Simulation summary

DFT-HSE06 predicts that Cd5SSe4 (I-4) has a volume of the unit cell of 565.0 Å³ and a number of formula units Z of 2. DFT-PBEsol gives Cu3Au-type Ni3Sn a volume of the unit cell (Z = 1) of 49.74 Å³ and a volume per atom of 12.44 Å³. r2SCAN+U+rVV10 gives F12MnSb2 (P-1, No. 2) a volume of the unit cell (15 atoms) of 200.1 Å³. DFT-PBEsol predicts that In3GaPSb3 (Amm2) has a volume of the unit cell of 492.0 Å³ and a number of formula units Z of 2. r2SCAN+SOC predicts that Cs3Au2I (Immm) has a volume of the unit cell of 622.5 Å³ and a number of atoms in the cell of 12. DFT-PBEsol gives orthorhombic lanthanum scandate a volume of the unit cell (Z = 4) of 262.1 Å³. r2SCAN+U predicts that Fe2O9W2 (Cmc21, No. 36) has a volume of the unit cell (Z = 4) of 731.1 Å³. DFT-PBEsol gives Hf2N4Nb3 (P-3m1, No. 164) a volume of the unit cell of 107.0 Å³, a number of formula units Z of 1 and a volume per atom of 11.89 Å³. r2SCAN+rVV10 gives molybdenum(V) sulfide (C2, No. 5) a volume of the unit cell of 2258 Å³ and a number of formula units Z of 16. PET-OMat-S (machine-learned potential) predicts that ScPd4Ga2Al (R-3m) has a volume of the unit cell (hexagonal axes) of 373.8 Å³, a number of formula units Z of 3 and a volume per atom of 15.57 Å³. DFT-r2SCAN predicts that Al4Co2GaZr (I4/mmm, No. 139) has a volume of the unit cell (16 atoms) of 229.0 Å³. DFT-PBEsol gives GeNbSiTa2Zr (Imm2, No. 44) a volume of the unit cell of 415.3 Å³ and a number of atoms in the cell of 24.